| compound | symmetry | case | method | remark | result |
|---|---|---|---|---|---|
| K3CuMg2Cl9 | C2/m, #12 | - | r²SCAN | - | hull distance 45 meV atom⁻¹; cohesive energy of the solid 3.33 eV/atom; mass per unit volume 2.53 g/cc |
| Ca3Au2Zn2As4 | P-3m1 | - | r²SCAN | - | calcium 3d density of states at the Fermi energy per eV per calcium atom 0.016; gold 5d density of states at the Fermi energy per eV per gold atom 0.018; zinc 3d density of states at the Fermi energy per eV per zinc atom 0.00; arsenic 4s density of states at the Fermi energy per eV per arsenic atom 0.004; arsenic 4p density of states at the Fermi energy per eV per arsenic atom 0.031 |
| Si2NCl5(001) | P21/c, #14 | outermost layer Cl, subsurface Cl, Cl, Si and N, from the bulk band edges | r2SCAN+rVV10 | - | CBM depth below vacuum 2.01 eV |
| orthorhombic LuGaO3 | - | temp. 600 K | r²SCAN | - | lattice thermal conductivity (κl) along [100] 3.2 W m⁻¹ K⁻¹; κL,b 3.2 W m⁻¹ K⁻¹; c-axis lattice thermal conductivity 3.4 W m⁻¹ K⁻¹ |
| Ba2Be2PuO6 | R-3m, #166 | - | r²SCAN | - | net magnetic moment μ 0.36 μB/atom |
| Li2FeGe | F-43m | - | r²SCAN | - | mass per unit volume 4.43 g/cc; energy above the convex hull of competing phases 159 meV atom⁻¹; cohesive energy of the solid 3.06 eV/atom; total DOS at the Fermi energy 0.41 per eV per atom |
| Cu2CrCl6 | P-1 | - | HSE06 | - | calculated VBM–CBM gap 0.06 eV |
| cubic zinc sulfide | - | Na_{Zn}–V_{Zn} pair | HSE06 | the host may rearrange around Na_Zn–v_Zn(0); Na_Zn–v_Zn can rearrange into a lower defect; the host may rearrange around v_Zn(+1) | pair binding energy (EF at the VBM, isolated defects minus complex) 1.20 eV |
| Y4GaAsS2 | P2/m, #10 | - | r²SCAN | - | mean atoms-in-molecules (AIM) basin volume for Y 15.9 Å^3; mean atoms-in-molecules (AIM) basin volume for Ga 32.8 Å^3; mean atoms-in-molecules (AIM) basin volume for As 32.6 Å^3; mean atoms-in-molecules (AIM) basin volume for S 28.7 Å^3 |
| TiRhAg2 | I4/mmm | at 1.5 GPa | HSE06 | - | frequency of the lowest Γ-point optical mode (negative values denote imaginary frequencies) -71.37 cm^-1 |
| YMnFeO5 | Pbam, #55 | - | r2SCAN+U | - | shear modulus G 87.3 GPa; Young's modulus 226 GPa; ν 0.29; mass per unit volume 5.25 g/cc; bulk modulus (K) 178 GPa; universal anisotropy 0.30 |
| HfSe | I41md | - | r²SCAN | - | mean atoms-in-molecules (AIM) basin volume for Hf 16.0 Å^3; mean atoms-in-molecules (AIM) basin volume for Se 22.7 Å^3 |
| CrMnNi2 | I-4m2, #119 | - | r²SCAN | - | ε″ (interband, 0.5 eV) 36; ε″ (interband, 0.75 eV) 37; ε″ (interband, 1 eV) 33; ε″ (interband, 1.25 eV) 28; ε″ (interband, 1.5 eV) 27; ε″ (interband, 2 eV) 32 |
| Sr4AuBi2Sb2 | C2/m, #12 | - | r2SCAN+rVV10 | - | mean atoms-in-molecules (AIM) basin volume for Sr 21.9 Å^3; mean atoms-in-molecules (AIM) basin volume for Au 33.8 Å^3; mean atoms-in-molecules (AIM) basin volume for Bi 46.3 Å^3; mean atoms-in-molecules (AIM) basin volume for Sb 49.7 Å^3 |
| Y6GaTe5 | C2/m, #12 | - | MS1 | - | D(E) averaged from about 0.4 eV below to about 0.4 eV above EF 0.422 states/eV per atom |
| VRuRhIr | Pmmm, #47 | - | r²SCAN | - | shortest Rh–Ir distance 2.67 Å; shortest V–Ru distance 2.67 Å |
| MoAl5 | P6322, #182 | p-type transport | HSE06 + SOC | - | absolute Seebeck coefficient S(T = 900 K) at doping level N = 1e+18 cm⁻³ 5 uV/K; absolute Seebeck coefficient S(T = 900 K) at doping level N = 1e+19 cm⁻³ 5 uV/K; absolute Seebeck coefficient S(T = 900 K) at doping level N = 1e+20 cm⁻³ 5 uV/K |
| Fe7GaAl4 | P-3m1, #164 | - | r²SCAN | - | d ln M/d ln V 0.92; bulk modulus (K) 135 GPa |
| Ra3Sb2S8 | P-3m1, #164 | - | r2SCAN+rVV10 shifted to the HSE06 gap | - | calculated absorption threshold measured from the band-gap energy 0.23 eV; photon energy at which the direct absorption coefficient reaches 10 μm⁻¹ 3.90 eV; direct-transition absorption coefficient α(589 nm) 0.00 per μm; limiting efficiency of a 0.5-micrometre-thick solar cell based on the direct absorption spectrum 8.0 % |
| TlGa4Al3I16 | P1, #1 | - | HSE06 | - | calculated VBM–CBM gap 3.29 eV |
| Ba2HoSbO6 | Fm-3m, #225 | (001) biaxial strain, ε = -4.5% | HSE06 | not the ground state | net magnetic moment μ 0.40 μB/atom |
| La2WO6 | C2/c, #15 | - | r²SCAN | - | electron DOS mass mde 6.3 mₑ; effective conduction band density of states (300 K) 4e+20 cm^-3; energy difference between the first and second conduction bands 0.00 eV; hole effective mass 3.4 mₑ; effective hole mass for density of states calculations 5.7 mₑ; valence band effective density of states Nv at 300 K 3.4e+20 cm^-3 |
| C5H3CuIN3S | P21/c, #14 | - | HSE06 | - | calculated VBM–CBM gap 2.40 eV |
| ScNpO4 | Cmmm, #65 | - | r²SCAN | - | hull distance 45 meV atom⁻¹; cohesive energy of the solid 6.80 eV/atom; mass per unit volume 7.22 g/cc; ΔHf (incl. SOC) -3.533 eV/atom |
| Dy2Re3Si5 | P4/mnc | - | r²SCAN | - | mean atoms-in-molecules (AIM) basin volume for Dy 15.6 Å^3; mean atoms-in-molecules (AIM) basin volume for Re 19.5 Å^3; mean atoms-in-molecules (AIM) basin volume for Si 15.0 Å^3 |
| Ba2CrSbO6 | Fm-3m, #225 | biaxially strained by +1.5% in the (111) plane, cell otherwise fixed | GGA-PBEsol | - | maximum local spin moment 2.515 μ_B; E(ε) − E(0) 6.783 meV atom⁻¹; average in-plane stress (tensile positive) 5.417 GPa |
| RbEuBr3 | I4/mcm | - | r2SCAN+rVV10 shifted to the HSE06 gap | - | photon energy at which the direct absorption coefficient reaches 1 μm⁻¹ 3.49 eV; calculated absorption threshold measured from the band-gap energy 0.55 eV; photon energy at which the direct absorption coefficient reaches 10 μm⁻¹ 4.04 eV; direct-transition absorption coefficient α(589 nm) 0.00 per μm; limiting efficiency of a 0.5-micrometre-thick solar cell based on the direct absorption spectrum 1.9 % |
| Mg(VO)2(PO4)2 | C2/m, #12 | - | r2SCAN+U | - | Mg-site Vzz -0.96 ×10²¹ V/m²; ηQ(Mg) 0.29; unsigned quadrupole coupling constant (QCC) of Mg 4.62 MHz; highest Mg NQR frequency 1.36 MHz; V-site Vzz 11.1 ×10²¹ V/m²; ηQ(V) 0.06 |
| Sc5Ga3 | P63/mcm, #193 | - | r2SCAN+D3 | - | net magnetic moment μ 0.00 μB/atom |
| Ag6Al8S15 | F23, #196 | - | HSE06 | - | calculated Eg^dir 2.51 eV |
| Li2TlNO4 | I-42m | - | TPSSh | - | calculated VBM–CBM gap 3.90 eV |
| Ca3MoO5 | P21/c, #14 | - | r²SCAN | the magnetic order is undecided | maximum local moment m_max 1.09 μ_B; μ_0M_s 0.19 T; energy change from FM to the most stable non-FM ordering 0.0 meV per magnetic atom |